CoMn<sub>3</sub>O<sub>8</sub> (P6<sub>3</sub>mc)
functional: r2SCAN+U
magnetic moment: 8.00 μB/formula unit

Ta<sub>2</sub>RuCo (P4/mmm)
functional: DFT (r2SCAN)
remark: not the ground state
net magnetic moment: 2.14 μB per formula unit